Computed values

At the MACE-MPA-0 (machine-learned potential) level, ScGe2NbO8 (I-4) shows a unit cell volume (Z = 2) of 249.6 Å³.

According to DFT (PBEsol), BaFeSi4O10 (P4/ncc) has a unit cell volume (Z = 4) of 915.2 Å³.

At the BEEF-vdW level, MoAlSi (Fdd2) shows a unit cell volume (24 atoms) of 345.4 Å³.

According to MACE-MPA-0 (machine-learned potential), Sc4Pd2CuIn (R-3m) has a unit cell volume (hexagonal axes) of 459.7 Å³, a number of atoms in the cell of 24 and a volume per atom of 19.15 Å³.

According to r2SCAN meta-GGA, Li2VP2 (P-4m2) has a unit cell volume (Z = 1) of 87.85 Å³.

According to r2SCAN meta-GGA, B4AsP3 (I-42m) has a unit cell volume of 194.2 Å³, a number of atoms in the cell of 16 and a volume per atom of 12.14 Å³.

According to LAK, Ag2Sb (Fm-3m) has a unit cell volume of 306.7 Å³ and a number of formula units Z of 4.

At the SevenNet-0+D3(BJ) (machine-learned potential) level, Pb3Zr2HfO9 (P3m1) shows a unit cell volume (Z = 1) of 221.3 Å³.

At the DFT (PBEsol) level, AgAl (R-3m) shows a unit cell volume (hexagonal axes) of 96.99 Å³ and a number of formula units Z of 3.

At the PET-MAD-S 1.6+D3(BJ) (machine-learned potential) level, Bi2S2Se (Immm) shows a unit cell volume of 295.4 Å³ and a number of atoms in the cell of 10.

According to TM, ZrNbMoIr (F-43m) has a unit cell volume (Z = 4) of 270.2 Å³.

At the HSE06 hybrid DFT level, SrLaCuS3 (Pnma) shows a unit cell volume of 538.1 Å³ and a number of formula units Z of 4.

At the r2SCAN meta-GGA level, MgNiPt4Ga2 (P4/mmm) shows a unit cell volume of 113.8 Å³ and a number of formula units Z of 1.

At the r2SCAN meta-GGA level, Rb2HSeI (P21/m) shows a unit cell volume (10 atoms) of 378.8 Å³.

According to DFT (PBEsol), Ge3Si (R3m) has a unit cell volume (hexagonal axes) of 270.1 Å³ and a number of formula units Z of 3.

According to DFT (PBEsol), Ba2TiNbO6 (Fm-3m) has a unit cell volume of 523.3 Å³ and a number of atoms in the cell of 40.

At the r²SCAN+rVV10 level, MgZnGe2P4 (I-4) shows a unit cell volume of 333.0 Å³ and a number of formula units Z of 2.

At the r2SCAN meta-GGA level, WTiNb2O8 (Cm) shows a unit cell volume (Z = 2) of 307.8 Å³ and a volume per atom of 12.83 Å³.

At the r²SCAN+U level, Cr3Th2O13 (R32) shows a unit cell volume (hexagonal axes, 54 atoms) of 1066 Å³.

According to MACE-MPA-0 (machine-learned potential), YTaN2 (P63/mmc) has a unit cell volume of 95.96 Å³ and a number of formula units Z of 2.

At the r2SCAN meta-GGA level, rock-salt indium phosphide (Fm-3m) shows a unit cell volume (Z = 4) of 165.9 Å³.

At the rVV10 level, MnCoNiSe3 (P21/m) (remark: doubtful) shows a unit cell volume of 223.1 Å³, a number of formula units Z of 2 and a volume per atom of 18.59 Å³.

At the DFT-LDA level, wurtzite boron phosphide shows a unit cell volume (Z = 2) of 45.35 Å³ and a volume per atom of 11.34 Å³.

According to DFT (PBEsol), Zr2MoWO10 (Cm) has a unit cell volume of 380.3 Å³ and a number of formula units Z of 2.

At the r2SCAN meta-GGA level, Rb2NbO3F (I4mm) shows a unit cell volume (14 atoms) of 232.0 Å³.

According to PET-MAD-S 1.6 (machine-learned potential), IrMoO5 (Pmma) has a unit cell volume (14 atoms) of 161.2 Å³.

According to r²SCAN+D3(BJ), NbMo3Se8 (P-6m2) has a unit cell volume (Z = 1) of 250.1 Å³.

At the PET-OMat-S (machine-learned potential) level, LaSbTe (P4/nmm) shows a unit cell volume of 188.6 Å³ and a number of formula units Z of 2.

At the DFT (PBEsol) level, ordered Cd0.5Hg0.5Te (R-3m) shows a unit cell volume (hexagonal axes, 12 atoms) of 325.8 Å³.

At the EAM (force field) level, AuAg3 (P63/mmc) shows a unit cell volume (Z = 2) of 135.5 Å³.

According to r²SCAN+rVV10, CaCdGe2N4 (I-4) has a unit cell volume (Z = 2) of 209.1 Å³ and a volume per atom of 13.07 Å³.

According to HSE06 hybrid DFT, NaBaTiTaO6 (F-43m) has a unit cell volume of 495.6 Å³ and a number of formula units Z of 4.